Calculated properties

formula, space group, system, measured, functional, result
SmMnSbO, P4/nmm, -, -, r2SCAN meta-GGA, calculated density 7.01 g/cm³; ΔE vs. competing phases -62 meV/atom
RbKS, P-43m, -, -, r2SCAN meta-GGA, calculated density 2.38 g/cm³; ΔE vs. competing phases 13 meV/atom; cohesive energy Ec 2.75 eV atom⁻¹
GdPtSi2, Cmcm, -, -, r2SCAN meta-GGA, calculated density 9.26 g/cm³; cohesive energy Ec 5.79 eV atom⁻¹; N(EF) 0.30 per eV per atom
LaBN, Cmcm, -, -, r2SCAN meta-GGA, calculated density 6.30 g/cm³; N(EF) 0.279 per eV per atom
TiTa4W3, Im-3m, spin polarization neglected, -, r2SCAN meta-GGA, calculated density 16.16 g/cm³; N(EF) 1.032 per eV per atom
PbGa2S4, Cccm, -, "PbGa2S4 (orthorhombic, Fddd): density 4.94 g/cm³ (calculated from X-ray cell)", r2SCAN meta-GGA, calculated density 4.78 g/cm³; ΔE vs. competing phases 17 meV/atom; cohesive energy Ec 3.70 eV atom⁻¹
LaRuI, P-3m1, -, -, vdW-DF-cx, calculated density 6.60 g/cm³; ΔE vs. competing phases 106 meV/atom; N(EF) 0.77 per eV per atom
aluminum phosphate (AlPO4), C222, -, "AlPO4 (berlinite, P3121): density 2.62 g/cm³ (298 K)", r2SCAN meta-GGA, calculated density 1.50 g/cm³; ΔE vs. competing phases 33 meV/atom; cohesive energy Ec 5.88 eV atom⁻¹
Sr2FeSbO6, Fm-3m, -, -, r²SCAN+rVV10, calculated density 6.02 g/cm³; cohesive energy Ec 5.32 eV atom⁻¹
SrEuRu4As4, P4/mmm, -, -, r2SCAN meta-GGA, calculated density 8.09 g/cm³; ΔE vs. competing phases 1 meV/atom; cohesive energy Ec 4.84 eV atom⁻¹; N(EF) 0.37 per eV per atom
Ni2Mn3F10, C2/m, -, -, r²SCAN+U, calculated density 4.34 g/cm³; ΔE vs. competing phases 40 meV/atom
Ba3CoFeO7, P1, -, -, r2SCAN meta-GGA, calculated density 5.21 g/cm³; ΔE vs. competing phases 67 meV/atom; cohesive energy Ec 5.16 eV atom⁻¹
YNb2Si2, P4/mbm, -, -, r2SCAN meta-GGA, calculated density 6.00 g/cm³; ΔE vs. competing phases 102 meV/atom; cohesive energy Ec 5.96 eV atom⁻¹; N(EF) 0.60 per eV per atom
LiCuSi, Immm, -, -, r2SCAN meta-GGA, calculated density 4.24 g/cm³; ΔE vs. competing phases 109 meV/atom; cohesive energy Ec 3.50 eV atom⁻¹; N(EF) 0.21 per eV per atom
NiCrSe2, R3m, -, -, r2SCAN meta-GGA, calculated density 6.09 g/cm³; cohesive energy Ec 3.82 eV atom⁻¹; N(EF) 0.501 per eV per atom
ordered Cs0.5Rb0.5Br3, R-3m, -, -, r2SCAN meta-GGA, calculated density 3.94 g/cm³; ΔE vs. competing phases 26 meV/atom; cohesive energy Ec 2.23 eV atom⁻¹
Li2SrRu2O7, I4/mmm, -, -, r2SCAN meta-GGA, calculated density 5.28 g/cm³; ΔE vs. competing phases 41 meV/atom; cohesive energy Ec 4.90 eV atom⁻¹
Zn2PdO3, P2/m, -, -, DFT (PBE), calculated density 6.28 g/cm³; ΔE vs. competing phases 67 meV/atom; cohesive energy Ec 3.58 eV atom⁻¹
Hf3RuB4, Pmmm, -, -, r2SCAN meta-GGA, calculated density 12.08 g/cm³; ΔE vs. competing phases 48 meV/atom; cohesive energy Ec 7.24 eV atom⁻¹; N(EF) 0.25 per eV per atom
ScTiPt, Pnma, -, -, r2SCAN meta-GGA, calculated density 8.58 g/cm³; ΔE vs. competing phases -25 meV/atom; cohesive energy Ec 5.77 eV atom⁻¹; N(EF) 0.62 per eV per atom
Cs3PdAuO4, P1, -, -, r²SCAN+rVV10, calculated density 5.92 g/cm³; ΔE vs. competing phases 76 meV/atom; cohesive energy Ec 3.47 eV atom⁻¹
ScIn(BO3)2, R-3, -, -, r2SCAN meta-GGA, calculated density 4.49 g/cm³; ΔE vs. competing phases -3 meV/atom; cohesive energy Ec 6.37 eV atom⁻¹
Cu5Te2Br, P2_12_12_1, -, -, r2SCAN meta-GGA, calculated density 7.03 g/cm³; cohesive energy Ec 3.25 eV atom⁻¹
MgSnTeO6, P312, -, -, DFT (PBE), calculated density 5.88 g/cm³; ΔE vs. competing phases 56 meV/atom; cohesive energy Ec 4.39 eV atom⁻¹
ThBi4Te, P4/nmm, -, -, vdW-DF-cx, calculated density 10.18 g/cm³; N(EF) 0.51 per eV per atom
ZrFeAs, Pnma, -, -, r2SCAN meta-GGA, calculated density 7.67 g/cm³; ΔE vs. competing phases 117 meV/atom; cohesive energy Ec 5.18 eV atom⁻¹; N(EF) 0.34 per eV per atom
Ba2LaTaO6, P2_1/c, -, -, r2SCAN meta-GGA, calculated density 7.08 g/cm³; ΔE vs. competing phases -31 meV/atom; cohesive energy Ec 6.68 eV atom⁻¹
CoPtBe2, Fm-3m, -, -, r2SCAN meta-GGA, calculated density 11.42 g/cm³; N(EF) 0.26 per eV per atom
orthorhombic SRO, -, -, "density 6518 kg/m³, or 6.518 g/cm³ (orthorhombic perovskite)", DFT (PBE), calculated density 6.33 g/cm³; ΔE vs. competing phases -5 meV/atom; cohesive energy Ec 5.33 eV atom⁻¹; N(EF) 0.33 per eV per atom
MnCrO3, Cc, -, -, r²SCAN+rVV10, calculated density 5.27 g/cm³; ΔE vs. competing phases 26 meV/atom; cohesive energy Ec 5.43 eV atom⁻¹
Sr2CdP2, Pmmn, -, -, r2SCAN meta-GGA, calculated density 4.30 g/cm³; ΔE vs. competing phases 52 meV/atom; cohesive energy Ec 3.33 eV atom⁻¹
KZnSb, P6_3/mmc, -, -, r2SCAN meta-GGA, calculated density 4.02 g/cm³; ΔE vs. competing phases -106 meV/atom